vdW-DF-C09 run on Pd3Pt2NiSi3 [Pm] finished: unit cell volume = 123.5 Å³, number of formula units Z = 1
r2SCAN+D3(BJ) run on YSc2H3I6 [Cm] finished: conventional cell volume (24 atoms) = 592.6 Å³
r2SCAN+U run on szmikite (MnSO4·H2O) finished: unit cell volume (36 atoms) = 385.9 Å³
r²SCAN run on Tl2Hf5TaSb3S18 [P321] finished: unit-cell volume = 869.4 Å³, number of formula units Z = 1
r2SCAN+rVV10 run on Cu3Ga4Se8 [I-4m2] finished: cell volume V (30 atoms) = 663.9 Å³
r²SCAN run on CdZnSe2 [Pmc21] finished: unit cell volume = 205.2 Å³, number of formula units Z = 2
r²SCAN run on Li8AlN [P3m1] finished: cell volume V (Z = 2) = 369.4 Å³
SevenNet-0 (machine-learned potential) run on rhombohedral lanthanum ferrite [R-3c] finished: unit cell volume (hexagonal axes, 30 atoms) = 375.3 Å³